| Compound | Symmetry | System | Functional | Remark | Result |
|---|---|---|---|---|---|
| F1 Gd1 S1 | P4/nmm | - | DFT (PBEsol) | - | maximum spin magnetic moment on a single atom 6.898 Bohr magnetons |
| F-43m BeTe(110) on P21/m Bi2In4S9(001) | - | - | r²SCAN+rVV10 with HSE06 band edges | - | hole barrier from the film into the substrate 1.29 eV; electron barrier from the substrate into the film 1.37 eV |
| Ge2 N3 P1 | P21 | - | DFT (PBEsol) | doubtful: it relaxed to a cell whose proportions differ from the given one's by over 8% | arithmetic mean of the Voigt and Reuss shear moduli 60.32 GPa; Young's modulus (Voigt–Reuss–Hill average) 145.9 GPa; maximum zone-centre phonon frequency ω_max of the modelled cell 951.0 1/cm; ν_H 0.209; polycrystalline longitudinal sound velocity 5.697 km/s; shear sound speed (polycrystalline) 3.455 km/s |
| La2Pd5Zn12 | R-3m | - | r2SCAN meta-GGA | - | width of the hyperbolic frequency range 0.00 eV; mean interband ε″ (800–2500 nm) 53 |
| Zr2ZnGa3 | Cm | - | r2SCAN meta-GGA | - | mean atomic volume 17.3 A^3/atom |
| rhombohedral DyOF | - | conduction electrons | HSE06 hybrid DFT | - | thermoelectric power at 600 K and a carrier density of 1e+18 cm⁻³ -718 uV/K; thermoelectric power at 600 K and a carrier density of 1e+19 cm⁻³ -519 uV/K; thermoelectric power at 600 K and a carrier density of 1e+20 cm⁻³ -321 uV/K; thermoelectric power at 600 K and a carrier density of 1e+21 cm⁻³ -126 uV/K |
| Co1 N1 Sr2 | P4/mmm | - | r²SCAN+rVV10 | - | principal component of the electric field gradient at the strontium site -15.5 ×10²¹ V/m²; (V_xx − V_yy)/V_zz at the Sr site 0.16; absolute value of the nuclear quadrupole coupling constant of strontium 114 MHz; highest Sr NQR frequency 19.0 MHz; principal component of the electric field gradient at the cobalt site 0.26 ×10²¹ V/m²; (V_xx − V_yy)/V_zz at the Co site 0.39 |
| Cs2 F7 Pa1 | C2/c | - | r2SCAN meta-GGA | - | Fröhlich coupling constant α for holes 12.9; mean polar LO phonon energy 33 meV |